Computed values

Q: What does RPA@r2SCAN give for monoclinic MoW2Ru3Ni6 (C2/m, monoclinic)?
A: The ΔE_mix vs. P4/mmm WRuNi2 and P4/mmm MoRuNi2 is -15.70 meV/atom.